Simulation summary

CaMgSb2 in Pnma, no. 62 / r2SCAN+rVV10 / wavelength of the reflectance dip 560 nm / dip reflectance 35 %